Simulation summary

* ordered ScIn₁.₅Al₀.₅ (Cmmm): r2SCAN B0 72 GPa
* ordered Mg₀.₅Zn₀.₅InF₃ (Fm3̄m): r2SCAN electron occupation of the 3d subshell per zinc atom 10, Zn 3d-band center vs. VBM (occupied states) -5.39 eV, electron occupation of the 5s subshell per indium atom 1.8, In 5s-band center vs. VBM (occupied states) -1.46 eV, electron occupation of the 5p subshell per indium atom 0.5, In 5p-band center vs. VBM (occupied states) -4.79 eV
* Mg2VWO6 (P21/c): r2SCAN+U C46 1.3 GPa
* Rb3Cu2Cl7 (Ccce), (001) surface, ending in 2 Cl over Rb3Cu2Cl3, from the bulk band edges: HSE06 E_vac − E_CBM 5.25 eV
* Hf2Ni3Rh3 (Pmmm): r2SCAN C44 134 GPa, C55 130 GPa, C66 140 GPa
* Na2CuTaS4 (I-42m): HSE06 computed minimum vertical band gap 2.794 eV
* Y₂Ni₃CuAl₄ (P4̄m2): r2SCAN ΔHf -0.54 eV/atom
* K2ReBr2Cl4 (C2/m): r2SCAN+rVV10 Vzz(Cl) 13.8 ×10²¹ V/m², Cl quadrupolar asymmetry parameter ηQ 0.01, size of the Cl NMR quadrupolar coupling CQ 27.3 MHz, max. NQR freq. (Cl) 13.7 MHz